cubic vanadium nitride by PBE -> spin magnetic moment μ_S on the vanadium atom 0.00 μB